## CoRu4Ir4 in I4/mmm
r2SCAN results
energy above the convex hull: 72 meV atom⁻¹
cohesive energy of the solid: 6.46 eV per atom
density of states at the Fermi level: 0.89 per eV per atom
γ_bare: 18.90 mJ/(mol K²)
density: 16.76 g cm⁻³
ΔE_f with SOC: 0.015 eV per atom

## V12PbAs3 in Fm-3
PBEsol+DMFT results
coefficient of the T-linear term in the electronic heat capacity: 34.13 mJ/(mol K²)

## ScMg2Au3 in P-3m1
a learned potential, harmonic, on a structure that the potential relaxed and DFT didn't results
MLIP ratio of the top to the bottom of the first phonon gap (1 if gapless): 2.15
E_ZP (ML potential): 26.6 meV atom⁻¹
vibrational entropy at 298 K from a machine-learning potential: 245.4 J/(mol K)

## ScRhAu2 in I4/mmm
r2SCAN results
energy above the convex hull: 50 meV atom⁻¹
cohesive energy of the solid: 4.75 eV per atom
density of states at the Fermi level: 0.29 per eV per atom
γ_bare: 2.72 mJ/(mol K²)
density: 13.52 g cm⁻³
ΔE_f with SOC: -0.699 eV per atom

## Ni8Ga2Sb in C2/m, (001)-oriented surface, 5.5-Å-thick slab
PBEsol+DMFT results
coefficient of the T-linear term in the electronic heat capacity: 40.70 mJ/(mol K²)

## a-As-S-Se (34 at.% S and 21 at.% Se, balance As)
r²SCAN+rVV10 results
remark: a learned potential made the glass
phonon entropy S_ph (T = 300 K): 4.47 k_B per atom
zero-point vibrational energy (ZPVE): 32.6 meV atom⁻¹

## Tb2SnS5 in Pbam
r2SCAN results
vibrational entropy S_vib at T = 50 K: 24.0 J/(mol K)
vibrational entropy S_vib at T = 100 K: 77.6 J/(mol K)
vibrational entropy S_vib at T = 200 K: 176.0 J/(mol K)
vibrational entropy S_vib at T = 298 K: 246.4 J/(mol K)
vibrational entropy S_vib at T = 600 K: 379.2 J/(mol K)
vibrational entropy S_vib at T = 1000 K: 480.0 J/(mol K)

## CoIr2 in Cmcm
r2SCAN results
energy above the convex hull: 33 meV atom⁻¹
cohesive energy of the solid: 6.29 eV per atom
density of states at the Fermi level: 0.78 per eV per atom
γ_bare: 5.49 mJ/(mol K²)
density: 18.53 g cm⁻³
ΔE_f with SOC: 0.026 eV per atom

## a-Se-Sb-Ge (40 at.% Sb and 8 at.% Ge, balance Se)
r²SCAN+rVV10 results
remark: a learned potential made the glass
phonon entropy S_ph (T = 300 K): 5.35 k_B per atom
zero-point vibrational energy (ZPVE): 22.5 meV atom⁻¹

## Ir2Cu3Zn4 in C2/m
r2SCAN results
energy above the convex hull: 57 meV atom⁻¹
cohesive energy of the solid: 3.68 eV per atom
density of states at the Fermi level: 0.33 per eV per atom
γ_bare: 6.93 mJ/(mol K²)
density: 11.9 g cm⁻³
ΔE_f with SOC: -0.140 eV per atom

## L12 TiCo3
PBEsol+DMFT results
coefficient of the T-linear term in the electronic heat capacity: 22.744 mJ/(mol K²)

## Ba2CuAu3 in Fmmm
r2SCAN results
energy above the convex hull: 16 meV atom⁻¹
cohesive energy of the solid: 3.69 eV per atom
density of states at the Fermi level: 0.32 per eV per atom
γ_bare: 4.56 mJ/(mol K²)
density: 9.35 g cm⁻³
ΔE_f with SOC: -0.644 eV per atom

## GdPtSn in Pnma
r2SCAN results
energy above the convex hull: 14 meV atom⁻¹
cohesive energy of the solid: 5.44 eV per atom
density of states at the Fermi level: 0.43 per eV per atom
γ_bare: 3.06 mJ/(mol K²)
density: 11.73 g cm⁻³
ΔE_f with SOC: -1.110 eV per atom

## YThPd6 in P4/mmm
r2SCAN results
energy above the convex hull: 0.0 meV atom⁻¹
cohesive energy of the solid: 5.29 eV per atom
density of states at the Fermi level: 0.15 per eV per atom
γ_bare: 2.80 mJ/(mol K²)
density: 11.23 g cm⁻³
ΔE_f with SOC: -0.957 eV per atom

## Sc2Co3Si in P6_3/mmc, (10-10)-oriented surface, 8.6-Å-thick slab
PBEsol+DMFT results
coefficient of the T-linear term in the electronic heat capacity: 22.074 mJ/(mol K²)

## ZrCuP in I4/mmm
r2SCAN results
energy above the convex hull: 97 meV atom⁻¹
cohesive energy of the solid: 5.26 eV per atom
density of states at the Fermi level: 0.37 per eV per atom
γ_bare: 2.58 mJ/(mol K²)
density: 6.81 g cm⁻³

## Ba3Ca2Sb4 in C2/m
r²SCAN+rVV10 results
energy above the convex hull: 69 meV atom⁻¹
cohesive energy of the solid: 3.69 eV per atom
density of states at the Fermi level: 0.06 per eV per atom
γ_bare: 1.26 mJ/(mol K²)
density: 4.72 g cm⁻³
ΔE_f with SOC: -1.217 eV per atom

## La2NiCoO6 in R-3
r²SCAN+U results
vibrational entropy S_vib at T = 50 K: 14 J/(mol K)
vibrational entropy S_vib at T = 100 K: 54 J/(mol K)
vibrational entropy S_vib at T = 200 K: 140 J/(mol K)
vibrational entropy S_vib at T = 298 K: 214 J/(mol K)
vibrational entropy S_vib at T = 600 K: 369 J/(mol K)
vibrational entropy S_vib at T = 1000 K: 492 J/(mol K)

## ZrTaNi2Ge4 in P4mm, [001]–[100] shear strain: +3.6%
PBEsol+DMFT results
coefficient of the T-linear term in the electronic heat capacity: 20.616 mJ/(mol K²)

## FeZn3 in P6_3/mmc
a learned potential, harmonic, at constant volume, without any electrons' part, on a structure that the potential relaxed and DFT didn't results
constant-volume heat capacity C_V at 298 K (MLIP, harmonic approximation): 94.8 J/(mol K)

## Magnéli phase Ti7O13
r²SCAN+U results
constant-volume heat capacity (Cv, 50 K): 28 J/(mol K)
constant-volume heat capacity (Cv, 100 K): 118 J/(mol K)
constant-volume heat capacity (Cv, 200 K): 284 J/(mol K)
constant-volume heat capacity (Cv, 298 K): 372 J/(mol K)
constant-volume heat capacity (Cv, 600 K): 460 J/(mol K)
constant-volume heat capacity (Cv, 1000 K): 484 J/(mol K)

## Na2B29 in Imm2
r2SCAN results
energy above the convex hull: 60 meV atom⁻¹
cohesive energy of the solid: 5.88 eV per atom
density of states at the Fermi level: 0.10 per eV per atom
γ_bare: 7.1 mJ/(mol K²)
density: 2.40 g cm⁻³

## Ca5Mg4Ag in P4/mmm
r2SCAN results
energy above the convex hull: 40 meV atom⁻¹
cohesive energy of the solid: 2.12 eV per atom
density of states at the Fermi level: 0.77 per eV per atom
γ_bare: 18.2 mJ/(mol K²)
density: 2.25 g cm⁻³

## CaLuS2 in P4/mmm
r2SCAN results
lowest zone-center optical phonon frequency (negative if imaginary): 112.8 cm^-1
average linear thermal expansion coefficient at 300 K: 12.08 ppm/K
in-plane (⊥ c) coefficient of linear thermal expansion at 300 K: 12.51 ppm/K
c-axis coefficient of thermal expansion (CTE) at 300 K: 11.23 ppm/K
heat-capacity-weighted average of the mode Grüneisen parameters at 300 K: 1.694
heat capacity at constant pressure (300 K): 93.64 J/(mol K)

## CoNi3 in R-3m, under biaxial strain of +1.6% in the (0001) plane
PBEsol+DMFT results
coefficient of the T-linear term in the electronic heat capacity: 76.48 mJ/(mol K²)

## PNF2 in Cmc2_1
r²SCAN+rVV10 results
constant-volume heat capacity (Cv, 50 K): 18.8 J/(mol K)
constant-volume heat capacity (Cv, 100 K): 30.8 J/(mol K)
constant-volume heat capacity (Cv, 200 K): 50.0 J/(mol K)
constant-volume heat capacity (Cv, 298 K): 63.6 J/(mol K)
constant-volume heat capacity (Cv, 600 K): 84.4 J/(mol K)
constant-volume heat capacity (Cv, 1000 K): 93.2 J/(mol K)

## Pd12Au3In in P4/mmm
r2SCAN results
energy above the convex hull: 7 meV atom⁻¹
cohesive energy of the solid: 4.04 eV per atom
density of states at the Fermi level: 1.00 per eV per atom
γ_bare: 37.8 mJ/(mol K²)
density: 13.16 g cm⁻³
ΔE_f with SOC: -0.174 eV per atom

## YCoRuSi2 in I-4m2
r2SCAN results
energy above the convex hull: 5 meV atom⁻¹
cohesive energy of the solid: 5.76 eV per atom
density of states at the Fermi level: 0.37 per eV per atom
γ_bare: 4.35 mJ/(mol K²)
density: 6.52 g cm⁻³

## Sc2HfZn5 in I4/mmm
r2SCAN results
energy above the convex hull: 78 meV atom⁻¹
cohesive energy of the solid: 3.01 eV per atom
density of states at the Fermi level: 0.44 per eV per atom
γ_bare: 8.32 mJ/(mol K²)
density: 7.30 g cm⁻³
ΔE_f with SOC: -0.287 eV per atom

## Ca2Zn2P3 in C2/m
r2SCAN results
vibrational entropy S_vib at T = 50 K: 15.4 J/(mol K)
vibrational entropy S_vib at T = 100 K: 60.2 J/(mol K)
vibrational entropy S_vib at T = 200 K: 145.6 J/(mol K)
vibrational entropy S_vib at T = 298 K: 206.5 J/(mol K)
vibrational entropy S_vib at T = 600 K: 323.4 J/(mol K)
vibrational entropy S_vib at T = 1000 K: 410.9 J/(mol K)

## VIr3 in Pmmn
PBEsol+DMFT results
coefficient of the T-linear term in the electronic heat capacity: 6.136 mJ/(mol K²)

## ZrNi4Sn in F-43m
r2SCAN results
vibrational entropy S_vib at T = 50 K: 21.6 J/(mol K)
vibrational entropy S_vib at T = 100 K: 69.6 J/(mol K)
vibrational entropy S_vib at T = 200 K: 148.8 J/(mol K)
vibrational entropy S_vib at T = 298 K: 203.4 J/(mol K)
vibrational entropy S_vib at T = 600 K: 304.2 J/(mol K)
vibrational entropy S_vib at T = 1000 K: 379.8 J/(mol K)